DFT results

1. Sc$_4$MgAgIn$_2$ (R-3m): r2SCAN mean atoms-in-molecules (AIM) basin volume for Sc 13.6 Å^3, mean atoms-in-molecules (AIM) basin volume for Mg 10.7 Å^3, mean atoms-in-molecules (AIM) basin volume for Ag 29.1 Å^3, mean atoms-in-molecules (AIM) basin volume for In 40.1 Å^3
2. Be$_2$Ga$_2$O$_5$ (Ima2): r2SCAN high-frequency dielectric constant 3.69, frequency of the lowest Γ-point optical mode 110 1/cm, frequency of the highest optical mode at the Γ point (LO–TO splitting included) 1023 1/cm